| Formula | Space group | Method | Result |
|---|---|---|---|
| AlAu6Cu2 | P4_2/mnm, tetragonal | r2SCAN | magnetic moment 0.00 μB/formula unit |
| AlHgAu7Cu2O2 | P3m1, trigonal | r2SCAN+rVV10 | net magnetic moment 0.00 μB per formula unit |